| Compound | Symmetry | Method | Net moment [μB/formula unit] |
|---|---|---|---|
| PbGaNpCl₆ | P3̄1c, no. 163 | r2SCAN+U | 4.00 |